Computed values

DFT-PBE predicts that YSiBr (P-3m1) has an atomic volume of 27 Å3/atom.

WC gives cubic tripotassium bismuthide (No. 225) (remark: doubtful) a directionally averaged hole effective mass (harmonic mean) of 0.177 mₑ.

DFT-PBEsol gives La3YS4 (Pm-3m) an atomic volume of 24 Å3/atom.

r2SCAN+rVV10 predicts that tetragonal HgZr (No. 123) has a spin polarization ratio at the Fermi energy (absolute value) of 22 %.

Stillinger-Weber (force field) predicts that zinc-blende ZnS (+1.5% uniaxial strain along [001]) has an energy relative to the unstrained structure of 0.719 meV per atom and a tension-positive uniaxial stress of 0.781 GPa.

optB86b-vdW predicts that orthorhombic silver(I) dicyanamide (No. 63) has a magnetization M of 0.0 μ_B/atom.

an optimally tuned hybrid (PBE-based, with a spin-orbit correction) predicts that tetragonal caesium tetraiodoaluminate (No. 82) has a calculated Eg^dir − Eg (optimally tuned hybrid) of 0.07 eV.

DFT (r2SCAN) gives ScTaP2 (P63/mmc) a ρ of 7.01 g/cm³, an energy above the convex hull of competing phases of 145 meV per atom, an E_coh per atom of 5.90 eV/atom and a DOS at the Fermi level of 0.11 per eV per atom.

DFT (r2SCAN) predicts that orthorhombic Ba4As2O (No. 64) has a r2SCAN electronic dielectric constant of 7.43.

PET-OMat-S (machine-learned potential) predicts that cubic NiW3 (No. 221) has a formation energy from the elements of 0.2 eV/atom.

VASP (r2SCAN) gives Mg-doped GaP (1.2×10¹⁶ cm⁻³) under +0.43% strain an EB of 46.3 meV, a r_rms of 2.44 nm and a carrier freezeout temperature (Tfo) of 115 K.

G0W0@r2SCAN predicts that NdPS (Pnma) (remark: 4f levels left out) has a smallest vertical quasi-particle gap at the G₀W₀ level with an r²SCAN reference of 1.31 eV and a minimum direct gap minus fundamental gap from G0W0 on top of r2SCAN of 0.28 eV.